RuCoP [F-43m] was studied in DFT-LDA, where its cell volume per atom equals 12.2 Å3/atom.